First-principles data

Within r2SCAN+U, Sr12Fe8O27 (P-1) is found to have a conventional cell volume of 602.5 Å³ and a number of formula units Z of 1.
hexagonal SiGe (No. 194) was studied in GFN1-xTB (tight binding), where its conventional cell volume equals 74.34 Å³, its number of formula units Z equals 2 and its volume per atom equals 18.58 Å³.
Within DFT (PBEsol), cubic Ti₃SiO (No. 221) is found to have a volume of the unit cell (5 atoms) of 65.10 Å³ and a volume per atom of 13.02 Å³.
orthorhombic ScH₂(BH₄) (No. 50) was studied in DFT (PBE), where its volume of the conventional unit cell (16 atoms) equals 116.5 Å³.
Within PET-OMAD-S (machine-learned potential), Mg6ZnHgSe6Te2 (Cm) is found to have a volume of the unit cell of 880.7 Å³ and a number of atoms in the cell of 32.
NaAsF6 (Fm-3m) was studied in DFT-LDA, where its volume of the unit cell equals 490.7 Å³ and its number of atoms in the cell equals 32.
Within r2SCAN meta-GGA, rhombohedral NaCd₄As₃ (sodium cadmium arsenide) (No. 166) is found to have a volume of the conventional unit cell (hexagonal axes) of 589.4 Å³ and a number of atoms in the cell of 24.
triclinic GaBAl₆P₈ (No. 1) was studied in DFT-LDA, where its unit cell volume (Z = 1) equals 301.3 Å³.
Within PBE+U, orthorhombic GdCoAl₄ intermetallic (No. 51) is found to have a cell volume of 207.2 Å³ and a number of atoms in the cell of 12.
trigonal HfNb₂VN₄ (hafnium niobium vanadium nitride) (No. 156) was studied in PET-OMat-S (machine-learned potential), where its conventional cell volume equals 84.35 Å³ and its number of atoms in the cell equals 8.
monoclinic Sc₂GaAl₃N₆ (scandium gallium aluminum nitride) (No. 8) was studied in DFT (PBE), where its volume of the unit cell equals 288.6 Å³ and its number of formula units Z equals 2.
Within SevenNet-0 (machine-learned potential), trigonal HgTiN₂ (mercury titanium nitride) (No. 156) is found to have a unit cell volume of 59.56 Å³ and a number of formula units Z of 1.
Within r2SCAN+D3(BJ), high quartz (silicon dioxide) is found to have a cell volume V of 122.2 Å³ and a number of formula units Z of 3.
orthorhombic CoIrPt₄ intermetallic (No. 65) was studied in MACE-MPA-0 (machine-learned potential), where its unit cell volume (12 atoms) equals 177.5 Å³.
Within r2SCAN meta-GGA, Ba5Sr2Pd (I4/m) is found to have a volume of the unit cell (32 atoms) of 1693 Å³ and a volume per atom of 52.91 Å³.
Within r2SCAN meta-GGA, monoclinic GdMo₅O₈ (gadolinium molybdenum oxide) (No. 14) is found to have a cell volume V of 636.2 Å³ and a number of atoms in the cell of 56.
tetragonal ZrOTe (No. 129) was studied in HSE06 hybrid DFT, where its cell volume V equals 126.0 Å³ and its number of atoms in the cell equals 6.
Within DFT (PBE), hexagonal CuAl₃ intermetallic (No. 194) is found to have a unit cell volume of 121.8 Å³ and a number of atoms in the cell of 8.
Within PET-OMat-S (machine-learned potential), cubic ZrIn₃CN₃ (No. 221) is found to have a cell volume V of 105.7 Å³, a number of atoms in the cell of 8 and a volume per atom of 13.21 Å³.
GaAlPSb (P3m1) was studied in MS2, where its conventional cell volume equals 98.95 Å³ and its number of formula units Z equals 1.
Within optB88-vdW, tetragonal IrRuNi₄Al₆ intermetallic (No. 107) is found to have a unit cell volume of 303.6 Å³ and a number of atoms in the cell of 24.
tetragonal MgBi₂O₆ (magnesium bismuth oxide) (No. 136) was studied in AM05, where its unit cell volume (18 atoms) equals 232.1 Å³.
Within PET-OMat-S (machine-learned potential), zincblende aluminum nitride is found to have a cell volume of 85.30 Å³, a number of formula units Z of 4 and a volume per atom of 10.66 Å³.
orthorhombic Zn₈S₃O₂SeTe₂ (No. 25) was studied in SevenNet-l3i5 (machine-learned potential), where its conventional cell volume (Z = 1) equals 328.7 Å³.